DFT results

Compound; Symmetry; Theory; Result
Mn3Ta6O11; P-3m1, #164; r²SCAN+U; "unit cell volume 245.0 Å³; number of formula units Z 1"
SrBiSe3; P212121; r²SCAN+rVV10; "unit-cell volume 2242 Å³; number of formula units Z 16; volume per atom 28.02 Å³"
Ta2NbN3; Cm, #8; PET-OMAD-S (machine-learned potential); unit-cell volume (Z = 2) 127.8 Å³
ilmenite-type zinc metasilicate; R-3, #148; MACE-MPA-0 (machine-learned potential); "unit cell volume (hexagonal axes) 279.9 Å³; number of atoms in the cell 30"
YRh3CdIn; P3m1, #156; r2SCAN; unit-cell volume (6 atoms) 103.9 Å³
ZrTiRu4Sn2; P4/mmm, #123; r²SCAN+rVV10; unit cell volume (8 atoms) 126.6 Å³
LaScNi2Al2; P-3m1, #164; HSE06; "unit-cell volume (Z = 1) 113.3 Å³; volume per atom 18.88 Å³"
HfBr; R-3m, #166; r²SCAN+D4; "unit cell volume (hexagonal axes) 294.7 Å³; number of formula units Z 6"